r²SCAN+rVV10 predicts that Ag2SrI4 (space group R3m) has a volume of the unit cell (hexagonal axes) of 810.0 Å³ and a number of atoms in the cell of 21. r²SCAN predicts that K3LaCl6 (space group Fm-3m) has a volume of the unit cell of 1478 Å³, a number of formula units Z of 4 and a volume per atom of 36.95 Å³. r²SCAN+U predicts that Ni2Si4O11 (space group P1, No. 1) has a volume of the unit cell (17 atoms) of 224.1 Å³ and a volume per atom of 13.18 Å³. SevenNet-l3i5 (machine-learned potential) predicts that NiCu2 (space group Fm-3m) has a volume of the unit cell (12 atoms) of 165.0 Å³. r²SCAN gives Pd5B (space group P21/c, No. 14) a volume of the unit cell of 331.9 Å³ and a number of atoms in the cell of 24. r²SCAN+rVV10 predicts that Sr6P2ON (space group C2/m, No. 12) has a volume of the unit cell of 494.8 Å³ and a number of formula units Z of 2. r²SCAN predicts that K5Rb3Th2Se8 (space group P1) has a volume of the unit cell of 692.1 Å³ and a number of formula units Z of 1. mBEEF predicts that ZrW2Mo5 (space group I4/mmm, No. 139) has a volume of the unit cell (16 atoms) of 255.0 Å³.